{"formula": "BiCdO3", "sg": "R3, No. 146", "case": "300 K", "xc": "r2SCAN", "a-axis phonon thermal conductivity κph [W/(m K)]": 3.2, "κ_lat (b axis) [W/(m K)]": 3.2, "lattice thermal conductivity κl in the c direction [W/(m K)]": 2.4}
{"formula": "gallium arsenate", "sg": "I-4, No. 82", "xc": "HSEsol", "calculated lowest direct band-gap energy E_dir [eV]": 5.724}
{"formula": "film of GdSi on GaAs(110)", "xc": "r2SCAN", "specific interface energy γi [J/m2]": -0.650}
{"formula": "ZnSnO3", "case": "sheet, two layers, parallel, O over a deeper O", "xc": "rev-vdW-DF2", "interlayer binding energy of the bilayer [J/m2]": 0.338}
{"formula": "Cs2NaAgF6", "sg": "Fm-3m", "xc": "SevenNet-0 (machine-learned potential)", "enthalpy of formation [eV/atom]": -2.1}
{"formula": "Ni3MnS4", "sg": "P-43m, No. 215", "xc": "r2SCAN", "average Ni vibrational frequency ωav [cm-1]": 181, "average Mn vibrational frequency ωav [cm-1]": 290, "average S vibrational frequency ωav [cm-1]": 280}
{"formula": "monoclinic zirconia", "case": "vacancy-nitrogen pair (V_O–N_O)", "xc": "r2SCAN", "E(4+/+) - E_VBM [eV]": 0.69, "E(+/0) - E_VBM [eV]": 3.20, "E(0/−) - E_VBM [eV]": 3.66}
{"formula": "Sr4NiAu", "sg": "C2/c, No. 15", "xc": "r2SCAN", "ωp [eV]": 2.32, "rms electron group velocity at EF [×10⁵ m/s]": 3.48, "resistivity–mean free path product (ρλ) [×10⁻¹⁶ Ω m²]": 33.8, "ħω_p,min [eV]": 2.02, "max. plasma freq. [eV]": 2.64, "resistivity–mean free path product along the best axis [×10⁻¹⁶ Ω m²]": 27.6}